{"formula": "Si", "sg": "Fd-3m", "case": "Mn migration by the interstitial mechanism, diamond-cubic, charge +1, unpaired electrons: 4", "xc": "HSE06", "3D migration barrier [eV]": 0.61}